First-principles data

optPBE-vdW gives Sb8Te3 (space group R-3m) a unit cell volume (hexagonal axes) of 1104 Å³, a number of formula units Z of 3 and a volume per atom of 33.44 Å³. MACE-MPA-0 (machine-learned potential) gives hexagonal PdCoNi (space group #187) a unit cell volume of 38.35 Å³, a number of atoms in the cell of 3 and a volume per atom of 12.78 Å³.